First-principles data

| Formula | Space group | Theory | DOS at the Fermi level [per eV per atom] |
|---|---|---|---|
| NiIrSi2 | Pmc2_1, #26 | r²SCAN | 0.31 |
| La2Au3InAl4 | P-4m2, #115 | r²SCAN | 0.38 |
| Zr4InC2Sb | P-6m2, #187 | r²SCAN | 0.34 |
| ScNi2Al5 | I4/mmm, #139 | r²SCAN | 0.37 |
| CrCo6Ga5 | Cmmm, #65 | r²SCAN | 0.41 |
| ScAg2In | Fm-3m, #225 | r²SCAN | 0.38 |
| Am4Cm6O19 | Cm | r²SCAN | 0.33 |
| Ba8RhAg2Au | P2/m, #10 | r²SCAN | 0.67 |
| Ti6Pd5Au | Immm, #71 | r²SCAN | 0.78 |
| VB3 | R-3m, #166 | r²SCAN | 0.13 |
| Ba3Pt3Ga | C2/m | r²SCAN | 0.40 |
| hcp rhodium | P6_3/mmc, #194 | r²SCAN | 1.57 |
| CaLaMgIn | F-43m, #216 | r²SCAN | 0.41 |
| Sc4Ir2Zn | R-3m, #166 | r²SCAN | 0.67 |
| CaAu3Ge2 | C2/m, #12 | r²SCAN | 0.32 |
| YMoSi | Pnma | r²SCAN | 0.52 |
| ScW4Mo5 | P4/mmm | r²SCAN | 0.51 |
| La6Ga2ON | Fm-3m, #225 | r2SCAN+rVV10 | 0.41 |
| ScHfNi4 | F-43m, #216 | r²SCAN | 0.68 |
| Au3Sn5Sb | P2/m, #10 | r²SCAN | 0.32 |
| HfTi2 | P-62m, #189 | r²SCAN | 0.77 |
| ScMnCoB2 | I-4m2, #119 | r²SCAN | 0.42 |
| Ba2Au4ZnGe3 | P-4m2, #115 | r²SCAN | 0.39 |
| Y3Au2Si4 | C2/m | r²SCAN | 0.37 |